Computed values

With DFT (r2SCAN), we obtain for monoclinic RhPtCa2O6 [C2/m] (temperature: 300 K) a κ_lat of 20 W/m·K, an isotope-pure lattice thermal conductivity (LTC) of 20 W/m·K, a phonon thermal conductivity for a grain size of 100 nm of 13 W/m·K, a lattice contribution to the thermal diffusivity of 7.1 mm²/s, an isochoric heat capacity per unit volume of 2.82 MJ/(m³ K) and a specific-heat-weighted anharmonic phonon linewidth in percent of frequency of 0.86.